Simulation summary

| formula | space group | method | volume [Å^3/atom] |
|---|---|---|---|
| Na3PtH4 | Cmcm | r2SCAN | 14 |